orthorhombic hafnium diphosphide (HfP2) (Pnma) by r2SCAN + spin-orbit coupling (remark: The undoped crystal's own electrons and holes change the coefficient by 10 μV/K or more up to 10²¹ per cm³ at 300 K, up to 10²¹ at 600 K and up to 10²¹ at 900 K, and the second set's often at heavier doping and lower temperature too. Those values, of which some even have their sign reversed, hang on the overlap, and on giving electrons and holes the same relaxation time. r2SCAN can close a real gap. HSE06 gives these bands no gap) => intrinsic Seebeck coefficient along the a axis at 300 K -20 uV/K, intrinsic Seebeck coefficient along the a axis at 600 K -38 uV/K, intrinsic Seebeck coefficient along the a axis at 900 K -51 uV/K, undoped thermopower at 300 K with ∇T along b 29 uV/K, undoped thermopower at 600 K with ∇T along b 40 uV/K, undoped thermopower at 900 K with ∇T along b 37 uV/K
tetragonal Ag2HgSiTe4 (I-42m) by r2SCAN + spin-orbit coupling (remark: The undoped crystal's own electrons and holes change the coefficient by 10 μV/K or more up to 10¹⁸ per cm³ at 300 K, up to 10¹⁹ at 600 K and up to 10²⁰ at 900 K, and the second set's often at heavier doping and lower temperature too. Those values, of which some even have their sign reversed, hang on the gap, and on giving electrons and holes the same relaxation time. r2SCAN usually makes a gap too narrow. HSE06 gives these bands a gap of 0.48 eV) => Seebeck coefficient at zero doping and T = 300 K -141 uV/K, Seebeck coefficient at zero doping and T = 600 K -133 uV/K, Seebeck coefficient at zero doping and T = 900 K -121 uV/K
rhombohedral BiS3Sc (R3c) by r2SCAN + spin-orbit coupling (remark: The undoped crystal's own electrons and holes change the coefficient by 10 μV/K or more up to 10¹⁸ per cm³ at 900 K, and the second set's often at heavier doping and lower temperature too. Those values hang on the gap, and on giving electrons and holes the same relaxation time. r2SCAN usually makes a gap too narrow. HSE06 gives these bands a gap of 1.61 eV) => Seebeck coefficient at zero doping and T = 600 K 108 uV/K, Seebeck coefficient at zero doping and T = 900 K 133 uV/K
trigonal Bi2CaMg2 (P-3m1) by r2SCAN + spin-orbit coupling (remark: The undoped crystal's own electrons and holes change the coefficient by 10 μV/K or more up to 10¹⁸ per cm³ at 600 K and up to 10¹⁹ at 900 K, and the second set's often at heavier doping and lower temperature too. Those values hang on the gap, and on giving electrons and holes the same relaxation time. r2SCAN usually makes a gap too narrow. HSE06 gives these bands a gap of 0.51 eV) => Seebeck coefficient at zero doping and T = 300 K 80 uV/K, Seebeck coefficient at zero doping and T = 600 K -44 uV/K, Seebeck coefficient at zero doping and T = 900 K -62 uV/K